Simulation summary

According to the Bethe-Salpeter equation for an X-ray absorption spectrum (on r²SCAN's bands), AlZnNOF$_{6}$ (Pnma, orthorhombic) (element: N) has a N K-edge XANES first-peak cross section (BSE) of 14.13 Mb.